chalcopyrite AgGaS2 in I-42d by r2SCANh -> unit cell volume 344.0 Å³, number of formula units Z 4, volume per atom 21.50 Å³